First-principles data

Task: estimate the PBEsol+U result for GeSiO4 [C2221].
Answer: cell volume V 320.0 Å³ and number of atoms in the cell 24

Task: estimate the r2SCAN+D3(BJ)-ATM result for SrAl2Se4 [Cccm].
Answer: conventional cell volume (Z = 4) 744.0 Å³

Task: estimate the CHGNet 0.3.0 (machine-learned potential) result for LaRu<sub>2</sub>Si<sub>2</sub> (lanthanum ruthenium silicide) [No. 139].
Answer: cell volume V 180.2 Å³ and number of atoms in the cell 10

Task: estimate the HSE06+D3 result for As<sub>2</sub>O<sub>3</sub> [No. 5].
Answer: cell volume V (Z = 2) 178.7 Å³